CdI2-type GeI2 (P-3m1, No. 164) by DFT-r2SCAN → crystal cohesive energy 2.43 eV per atom [lab value: cohesive energy = 2.31 eV per atom (heats of formation)]
orthorhombic GdScS3 (Pnma, No. 62) by DFT-r2SCAN → crystal cohesive energy 5.66 eV per atom